First-principles data

Task: estimate the r2SCAN+U result for Sr2FeO3 (space group Immm).
Answer: crystallographic density Dx 5.15 g/cm³ and formation energy ΔEcp relative to the most competing phases 6 meV per atom

Q: What does r2SCAN+U give for Fe7TiO12 (space group Cm)?
A: The crystallographic density Dx is 4.84 g/cm³.

Q: What does r2SCAN+U+rVV10 give for VBrCl (space group Pbcm)?
A: The crystallographic density Dx is 3.91 g/cm³ and the formation energy ΔEcp relative to the most competing phases is 152 meV per atom.

Task: estimate the r2SCAN+rVV10 result for Heusler Pd2ZrAl (space group Fm-3m).
Answer: crystallographic density Dx 8.37 g/cm³, formation energy ΔEcp relative to the most competing phases 22 meV per atom, cohesive energy (E_coh) 5.48 eV/atom and DOS at the Fermi level 0.64 per eV per atom

Q: What does r²SCAN give for LiMg2AlO4 (space group Cmmm)?
A: The crystallographic density Dx is 3.50 g/cm³, the formation energy ΔEcp relative to the most competing phases is 11 meV per atom and the cohesive energy (E_coh) is 5.45 eV/atom.

Q: What does r²SCAN give for KSbO2 (space group C2/c)?
A: The crystallographic density Dx is 4.25 g/cm³, the formation energy ΔEcp relative to the most competing phases is -37 meV per atom and the cohesive energy (E_coh) is 3.92 eV/atom.

Q: What does r²SCAN give for Ta2WC3 (space group P63/mmc)?
A: The crystallographic density Dx is 14.89 g/cm³, the formation energy ΔEcp relative to the most competing phases is 106 meV per atom, the cohesive energy (E_coh) is 8.20 eV/atom and the DOS at the Fermi level is 0.23 per eV per atom.

Task: estimate the r2SCAN+rVV10 result for KTiS2 (space group R-3m).
Answer: crystallographic density Dx 3.04 g/cm³, cohesive energy (E_coh) 4.61 eV/atom and DOS at the Fermi level 0.278 per eV per atom

Q: What does r²SCAN give for GdPt5B2 (space group Cmc21)?
A: The crystallographic density Dx is 15.98 g/cm³, the formation energy ΔEcp relative to the most competing phases is 25 meV per atom, the cohesive energy (E_coh) is 6.30 eV/atom and the DOS at the Fermi level is 0.26 per eV per atom.

Q: What does r2SCAN+U give for CoTeO4 (space group I41md)?
A: The crystallographic density Dx is 6.22 g/cm³, the formation energy ΔEcp relative to the most competing phases is 40 meV per atom and the DOS at the Fermi level is 0.06 per eV per atom.

Q: What does PBE give for RbCuCl3 (space group Pbcn)?
A: The crystallographic density Dx is 2.98 g/cm³, the formation energy ΔEcp relative to the most competing phases is 19 meV per atom and the cohesive energy (E_coh) is 2.86 eV/atom.

Task: estimate the r²SCAN result for Li8SrPt (space group Fm-3m).
Answer: crystallographic density Dx 2.30 g/cm³, formation energy ΔEcp relative to the most competing phases 99 meV per atom, cohesive energy (E_coh) 2.12 eV/atom and DOS at the Fermi level 0.41 per eV per atom